DFT results

Crystal & Symmetry & Method & Remark & Result \\
\hline
tetragonal BaCrCuAs₂ & I4̄m2 & r²SCAN & - & unit cell volume 220.9 Å³; number of formula units Z 2 \\
CsLa(SeO$_{3}$)$_{2}$ & C2/c & r²SCAN & - & volume of the conventional unit cell (40 atoms) 745.6 Å³; volume per atom 18.64 Å³ \\
La2VNiO6 & R-3 & PET-OMat-S (machine-learned potential) & not the ground state & cell volume V (hexagonal axes, 30 atoms) 366.4 Å³; volume per atom 12.21 Å³ \\
LiYS$_{2}$ & I4$_{1}$/amd & r2SCAN+D3(BJ) & - & unit cell volume 322.6 Å³; number of atoms in the cell 16; volume per atom 20.16 Å³ \\
PdNiGe & P4/nmm & PBEsol & - & unit-cell volume 79.66 Å³; number of formula units Z 2 \\
B1 ZrN & - & rVV10 & - & volume of the conventional unit cell 99.03 Å³; number of formula units Z 4 \\
Sn & P6$_{3}$/mmc & LDA & - & unit cell volume 263.4 Å³; number of atoms in the cell 8; volume per atom 32.93 Å³ \\
NiRuPt6 & C2/m & r²SCAN & - & unit cell volume (16 atoms) 235.0 Å³ \\
In6Al3GaP4As6 & Pm & MACE-MPA-0 (machine-learned potential) & - & cell volume V 516.5 Å³; number of formula units Z 1 \\
Zr$_{2}$Zn & P6$_{3}$/mmc & vdW-DF-cx & - & cell volume V 116.4 Å³; number of formula units Z 2 \\
Ca$_{2}$InSbO$_{6}$ & R3 & PBEsol & - & conventional cell volume (hexagonal axes, 30 atoms) 384.9 Å³ \\
Sc$_{2}$Ta$_{3}$Ir$_{5}$ & Pmma & r²SCAN & - & volume of the unit cell 1318 Å³; number of formula units Z 8 \\